DFT results

Crystal, Symmetry, Method, Result
cubic RuBa₂LiO₆, Fm3̄m, DFT (LDA), conventional cell volume (40 atoms) 490.2 Å³
orthorhombic TlTeF₅, Pnma, DFT-r2SCAN, unit cell volume (28 atoms) 492.0 Å³; volume per atom 17.57 Å³